Simulation summary

Ag3Zn5Al3 in P3m1 / r²SCAN / average volume per atom 16 Å³/atom
luzonite-type In₀.₂₅Ga₀.₇₅N, Mg incorporated on the Ga sublattice (MgGa), in equilibrium with the phases into which the crystal would decompose / r2SCAN with HSE06 band edges / ΔEf(q = 0) with the Fermi energy at the VBM 1.80 eV / ΔEf(q = -1) with the Fermi energy at the VBM 1.94 eV